Calculated properties

According to r²SCAN+rVV10, LiHgBr3 in Cmc21 has a cell volume (Z = 4) of 545.6 Å³.